Simulation summary

* KAu$_{2}$Ga$_{2}$ (space group Pmmn): DFT-r2SCAN conventional cell volume (10 atoms) 223.0 Å³
* WZr3Si4 (space group Pm): PET-MAD-S 1.6 (machine-learned potential) cell volume (Z = 1) 131.8 Å³
* Ag$_{2}$NOF$_{7}$ (space group P1): r2SCAN+rVV10 volume of the conventional unit cell 159.8 Å³, number of atoms in the cell 11
* MgHfH$_{4}$ (space group R-3m): DFT-PBEsol unit cell volume (hexagonal axes, 18 atoms) 153.5 Å³, volume per atom 8.530 Å³
* Mn3Ti2V3O12 (space group P1): r2SCAN+rVV10 unit cell volume (Z = 1) 205.8 Å³
* Ge2SeTe (space group R-3m): DFT-PBE unit cell volume (hexagonal axes, 12 atoms) 307.8 Å³
* Nb$_{4}$TaN$_{5}$ (space group P-6m2): DFT-PBEsol unit cell volume 106.5 Å³, number of formula units Z 1
* ScV2N2I (space group P-6m2): PET-MAD-S 1.6 (machine-learned potential) unit cell volume (Z = 1) 84.35 Å³, volume per atom 14.06 Å³
* Ba$_{3}$ZrTi$_{2}$O$_{9}$ (space group P4/mmm): PET-MAD-S 1.6 (machine-learned potential) cell volume V (Z = 1) 202.1 Å³
* ZrSi$_{2}$O$_{6}$ (space group C2/m): MACE-MPA-0 (machine-learned potential) volume of the conventional unit cell (Z = 2) 180.4 Å³
* Mo$_{4}$Cr$_{9}$ (space group R-3m): PET-OMat-S (machine-learned potential) conventional cell volume (hexagonal axes) 507.7 Å³, number of formula units Z 3
* InAlS$_{2}$ (space group P-1): DFT-HSE06 cell volume V 205.8 Å³, number of formula units Z 2